First-principles data

Compound & Space group & Theory & Remark & Result \\
\hline
GeF4 & Fdd2 & PET-MAD-S 1.6+D3(BJ) (machine-learned potential) & doubtful: it relaxed to a cell whose proportions differ from the given one's by over 8% & volume of the unit cell (40 atoms) 642.4 Å³ \\
Rb3AuGe4 & Pmmn & DFT-LDA & - & volume of the unit cell (Z = 2) 488.9 Å³ \\
Ca2HgAsP & Cmc2_1 & r2SCAN meta-GGA & - & volume of the unit cell (Z = 4) 491.4 Å³; volume per atom 24.57 Å³ \\
Ca3Mg4Sn4 & Immm & r2SCAN meta-GGA & - & volume of the unit cell (22 atoms) 581.9 Å³ \\
Ga4Al2P3N3 & Pm & DFT (PBEsol) & - & volume of the unit cell 182.4 Å³; number of formula units Z 1 \\
CdHg2Te3 & Cmc2_1 & optB86b-vdW+U & - & volume of the unit cell 853.8 Å³; number of atoms in the cell 24 \\
γ-TiAl & P4/mmm & SCAN & - & volume of the unit cell 32.03 Å³; number of atoms in the cell 2; volume per atom 16.02 Å³ \\
MnHf3N4 & Pm-3m & r2SCAN meta-GGA & - & volume of the unit cell (8 atoms) 90.96 Å³ \\
Fe6CdSb4 & P-6m2 & DFT (PBE) & - & volume of the unit cell (11 atoms) 196.6 Å³ \\
SrIrRhB2 & I-4m2 & r²SCAN+rVV10 & - & volume of the unit cell (Z = 2) 159.5 Å³ \\
Mg2PbSiP4 & I-4 & r2SCAN meta-GGA & - & volume of the unit cell (16 atoms) 377.0 Å³; volume per atom 23.56 Å³ \\
ZrTiGe & I4/mmm & HSE06 hybrid DFT & - & volume of the unit cell 215.3 Å³; number of atoms in the cell 12 \\